Calculated properties

C2H12Cl6N6Sn in #15 was studied in r2SCAN+rVV10, where its hole band mass in a direction inclined at 3° to [100] equals 4.5 m_e, its m_h* along b equals 9.3 m_e and its hole effective mass at 3° from the c* axis equals 37 m_e.
Within r²SCAN, NaGeH in #11 is found to have a hole effective mass at 8° from the c* axis of 0.10 m_e, a m_h* along b of 0.88 m_e and a hole band mass in a direction inclined at 8° to [100] of 2.8 m_e.
Within r²SCAN, CuHg(SeO3)2 in P21/c is found to have a hole effective mass m_h* at 2° from [001] of 6.9 m_e and a m_h* along b of 12 m_e.
Within r2SCAN+rVV10, GaAuTe in #14 is found to have a hole band mass in a direction inclined at 12° to [100] of 0.11 m_e, a m_h* along b of 0.41 m_e and a hole effective mass at 12° from the c* axis of 1.5 m_e.
Within r²SCAN, PuSrNa2O4 in #10 is found to have a hole effective mass m_h* at 19° from [001] of 14 m_e, a m_h* along b of 38 m_e and a m_h at 19° to the (100) plane normal of 44 m_e.
KZnBH4Cl2 in #11 was studied in r²SCAN, where its m_h* along b equals 1.7 m_e.
C10H18CaCl2F2N2O4 in P21 was studied in r2SCAN+rVV10, where its hole effective mass along a equals 2.3 m_e and its m_h* along b equals 24 m_e.
Within r²SCAN, Li2CaSnS4 in I-42m is found to have an ab-plane hole mass of 1.1 m_e and a m*_h,∥c of 1.4 m_e.